According to PBEsol, rhombohedral Na4ZnAs2 in R-3m (ε_biax = -0.8% in the (0001) plane) has a lowest ω_opt(Γ) (< 0 if imaginary) of 36.23 1/cm.